At the DFT (r2SCAN) level, stalderite (Zn<sub>2</sub>CuTlAs<sub>2</sub>S<sub>6</sub>) shows a V/N of 22 Å³ per atom.